DFT results

Crystal; Symmetry; Case; Functional; CBM depth below vacuum [eV]
C2H10F10N2Np2; C2/c; (110) surface, ending in half a plane of F over F, from the bulk band edges; r2SCAN+rVV10; 5.8
CaGe(PO4)2(001); C2/m; terminated by half a plane of Ca over O, from the bulk band edges; r2SCAN; 0.2